Computed values

crystal & symmetry & functional & result \\
\hline
Sn$_{8}$PdNi$_{7}$ & P$\bar{1}$, no. 2 & r2SCAN, harmonic & phonon cutoff frequency from r2SCAN 266 cm⁻¹; softest cell-doubling zone-boundary phonon in r2SCAN (imaginary frequencies given as negative) 39 cm⁻¹; ratio of the upper to the lower edge of the first phononic band gap (r2SCAN, 1 if gapless) 1.00 \\
UNi4P2 & P42/mnm & r2SCAN, harmonic & phonon cutoff frequency from r2SCAN 372 cm⁻¹; softest cell-doubling zone-boundary phonon in r2SCAN (imaginary frequencies given as negative) 65 cm⁻¹; r2SCAN first phonon gap ω$_{top}$/ω$_{bottom}$ (no gap = 1) 1.09; harmonic ρc_v(298 K) from r2SCAN 2.942 MJ/(m³·K) \\